{"formula": "film of V3Pd on Ge(111)", "xc": "r2SCAN meta-GGA", "interfacial energy σ [J/m^2]": 0.14}
{"formula": "film of NiGe on BeTe(001)", "xc": "r2SCAN meta-GGA", "interfacial energy σ [J/m^2]": 1.20}
{"formula": "Au3Cu on InAs(110)", "xc": "r2SCAN meta-GGA", "interfacial energy σ [J/m^2]": 0.50}
{"formula": "CoSi2 on AlP(001)", "xc": "r2SCAN meta-GGA", "interfacial energy σ [J/m^2]": 1.32}
{"formula": "film of ScNi2 on AlGaN2(000-1)", "xc": "r2SCAN meta-GGA", "interfacial energy σ [J/m^2]": 0.83}
{"formula": "film of YIn3 on BeTe(110)", "xc": "r2SCAN meta-GGA", "interfacial energy σ [J/m^2]": 0.20}
{"formula": "film of Pt2Ge on Ge(001)", "xc": "r2SCAN meta-GGA", "interfacial energy σ [J/m^2]": -0.14}
{"formula": "NiGa on ZnSe(110)", "xc": "r2SCAN meta-GGA", "interfacial energy σ [J/m^2]": 1.10}
{"formula": "film of Eu on In2AsP(001)", "xc": "r2SCAN meta-GGA", "interfacial energy σ [J/m^2]": -4.13}
{"formula": "TaSi2 on Si(110)", "xc": "r2SCAN meta-GGA", "interfacial energy σ [J/m^2]": 1.58}
{"formula": "PtTe2 on 4H-SiC(0001)", "xc": "r2SCAN meta-GGA", "interfacial energy σ [J/m^2]": 0.88}
{"formula": "film of Co2Si on AlP(001)", "xc": "r2SCAN meta-GGA", "interfacial energy σ [J/m^2]": 1.66}
{"formula": "film of V3Si on Si(111), with segregated Ca", "xc": "r2SCAN meta-GGA", "interfacial energy σ [J/m^2]": 0.53}
{"formula": "film of CaSi on Ga2AsP(110)", "xc": "r2SCAN meta-GGA", "interfacial energy σ [J/m^2]": -0.15}
{"formula": "Lu5Si3 on Si(111), with segregated Be", "xc": "r2SCAN meta-GGA", "interfacial energy σ [J/m^2]": 0.81}
{"formula": "film of CoAl on SiGe(110)", "xc": "r2SCAN meta-GGA", "interfacial energy σ [J/m^2]": 1.24}
{"formula": "film of YSb on GaN(000-1)", "xc": "r2SCAN meta-GGA", "interfacial energy σ [J/m^2]": 0.68}
{"formula": "film of YIr on Ga2AsP(001)", "xc": "r2SCAN meta-GGA", "interfacial energy σ [J/m^2]": -0.51}
{"formula": "film of MgAu on 4H-SiC(0001)", "xc": "r2SCAN meta-GGA", "interfacial energy σ [J/m^2]": 2.13}
{"formula": "film of BeCu on β-Ga2O3(-201)", "xc": "r2SCAN meta-GGA", "interfacial energy σ [J/m^2]": -3.18}
{"formula": "film of IrSi on In2AsP(001)", "xc": "r2SCAN meta-GGA", "interfacial energy σ [J/m^2]": 1.15}
{"formula": "Sm on ZnS(110)", "xc": "r2SCAN meta-GGA", "interfacial energy σ [J/m^2]": -3.90}
{"formula": "film of La on CdTe(110)", "xc": "r2SCAN meta-GGA", "interfacial energy σ [J/m^2]": -3.34}
{"formula": "NbB2 on 4H-SiC(0001)", "xc": "r2SCAN meta-GGA", "interfacial energy σ [J/m^2]": 1.37}
{"formula": "film of NiSi2 on Si(001), with segregated Mo", "xc": "r2SCAN meta-GGA", "interfacial energy σ [J/m^2]": 0.62}
{"formula": "film of Sc3In on ZnS(001)", "xc": "r2SCAN meta-GGA", "interfacial energy σ [J/m^2]": -1.95}
{"formula": "TiGe2 on AlN(000-1)", "xc": "r2SCAN meta-GGA", "interfacial energy σ [J/m^2]": 1.29}
{"formula": "film of ScCo on ZnO(000-1)", "xc": "r2SCAN meta-GGA", "interfacial energy σ [J/m^2]": -3.58}
{"formula": "film of NbCrN on Ge(111)", "xc": "r2SCAN meta-GGA", "interfacial energy σ [J/m^2]": 0.17}
{"formula": "film of InBi on Si(110)", "xc": "r2SCAN meta-GGA", "interfacial energy σ [J/m^2]": 0.72}
{"formula": "film of Er3Si5 on Si(001), with segregated Be", "xc": "r2SCAN meta-GGA", "interfacial energy σ [J/m^2]": 0.81}
{"formula": "film of CoAl on 3C-SiC(110)", "xc": "r2SCAN meta-GGA", "interfacial energy σ [J/m^2]": 2.96}